{"formula": "Sc4Sb3Se (01-18) surface", "sg": "R-3m", "xc": "r2SCAN", "specific surface energy [J m⁻²]": 0.52}